DFT results

DFT (PBE) run on GdGe2Mn2 (space group I4/mmm) finished: volume = 17.1 Å³/atom
DFT (PBE) run on double perovskite Ba2LiO6Os finished: energy of formation = -2.06 eV/atom
r2SCAN+rVV10 run on cubic potassium fluorosilicate (space group Fm-3m) finished: energy of formation = -3.46 eV/atom; vs expt.: formation enthalpy = -2956 kJ/mol (298 K)
r2SCAN+rVV10 run on CaCl4Cs2 (space group I4/mmm) finished: change of the mean refractive index with pressure = 21.04 10⁻³ per GPa, largest stress-optic coefficient = 13.13 per TPa, largest acousto-optic figure of merit for longitudinal sound = 13.3 10⁻¹⁵ s³/kg, largest Brillouin figure n⁷p²/ρv = 218.3 10⁻⁹ m² s/kg
r2SCAN+rVV10 run on RbS4Sn (space group P21/c) finished: bulk modulus = 22 GPa
DFT (r2SCAN) run on RbNa2Nb3O9 (space group P3c1) finished: net moment = 0.00 μB/atom
evGW0 from PBE run on Bi3ClO2S2 (space group I4mm) finished: least direct gap by evGW0 = 1.15 eV
r2SCAN+rVV10 run on post-aragonite barium carbonate finished: density = 5.04 g/cm³, energy above competing phases = 28 meV/atom, cohesive energy = 6.16 eV/atom; vs expt.: BaCO3 (Pnma): density = 4.3 g/cm³ (288 K)
HSE06+D3 run on PdSeO3 (space group P21/m) finished: calculated least direct gap = 3.43 eV, density = 5.22 g/cm³, energy above competing phases = 6 meV/atom
derived from perturbation theory for the dielectric response (r2SCAN) run on Ca2SbTe4Tl (space group Cmmm) finished: largest principal refractive index = 4.29, mean Born charge of Tl = 3.19 e
DFT (r2SCAN) run on Ge2PbS3 (space group Immm) finished: volume = 22.1 Å³/atom
DFT (PBEsol) run on MoSi2-type Ti2Pd (space group I4/mmm), -1.5% biaxial strain in the (001) plane finished: lowest optical phonon at the zone centre (negative if imaginary) = 158.4 cm⁻¹, resistivity from phonons at 300 K (in the basal plane) = 15.41 μΩ cm, resistivity from phonons at 300 K (along c) = 18.37 μΩ cm, electron-phonon coupling constant λ = 0.317, electrons' mean free path at 300 K = 7.570 nm
DFT (r2SCAN) run on rocksalt hafnium monocarbide finished: volume = 12.5 Å³/atom
r2SCAN+rVV10 run on Ge3PtSr (space group I4mm) finished: net moment = 0.00 μB/atom
DFT (PBEsol) run on CWZr (space group P3m1) finished: volume = 14.1 Å³/atom
hybrid DFT (HSE06) run on AsCaClSr (space group R-3m) finished: calculated band gap = 1.84 eV